La2Rh2Au (P4/mbm) by r²SCAN → absorption cross section per particle volume (C_abs/V) for a small sphere immersed in water, 400 to 700 nm 15 μm²/μm³, absorption cross section per particle volume (C_abs/V) for a small sphere immersed in water, 700 to 1350 nm 4.4 μm²/μm³
PdAu2Ga8 (C2/m) by r²SCAN → absorption cross section per particle volume (C_abs/V) for a small sphere immersed in water, 400 to 700 nm 9.7 μm²/μm³, absorption cross section per particle volume (C_abs/V) for a small sphere immersed in water, 700 to 1350 nm 2.2 μm²/μm³
Y6CP2Te3 (C2/m) by r²SCAN → absorption cross section per particle volume (C_abs/V) for a small sphere immersed in water, 400 to 700 nm 9.6 μm²/μm³, absorption cross section per particle volume (C_abs/V) for a small sphere immersed in water, 700 to 1350 nm 9.7 μm²/μm³
ZnPd2PtO6 (Cmmm) by r²SCAN → absorption cross section per particle volume (C_abs/V) for a small sphere immersed in water, 400 to 700 nm 16 μm²/μm³, absorption cross section per particle volume (C_abs/V) for a small sphere immersed in water, 700 to 1350 nm 3.5 μm²/μm³
Co (P6/mmm) by r²SCAN → absorption cross section per particle volume (C_abs/V) for a small sphere immersed in water, 400 to 700 nm 11 μm²/μm³, absorption cross section per particle volume (C_abs/V) for a small sphere immersed in water, 700 to 1350 nm 3.3 μm²/μm³
Hf2Fe3Pt (P63/mmc) by r²SCAN → absorption cross section per particle volume (C_abs/V) for a small sphere immersed in water, 400 to 700 nm 13 μm²/μm³, absorption cross section per particle volume (C_abs/V) for a small sphere immersed in water, 700 to 1350 nm 3.4 μm²/μm³
In5Se (C2/m) by r²SCAN → absorption cross section per particle volume (C_abs/V) for a small sphere immersed in water, 400 to 700 nm 13 μm²/μm³, absorption cross section per particle volume (C_abs/V) for a small sphere immersed in water, 700 to 1350 nm 3.1 μm²/μm³
Y3PdPt8 (R3m) by r²SCAN → absorption cross section per particle volume (C_abs/V) for a small sphere immersed in water, 400 to 700 nm 14 μm²/μm³, absorption cross section per particle volume (C_abs/V) for a small sphere immersed in water, 700 to 1350 nm 5.0 μm²/μm³
Sr2AgZn (Fm-3m) by r²SCAN → absorption cross section per particle volume (C_abs/V) for a small sphere immersed in water, 400 to 700 nm 35 μm²/μm³, absorption cross section per particle volume (C_abs/V) for a small sphere immersed in water, 700 to 1350 nm 8.7 μm²/μm³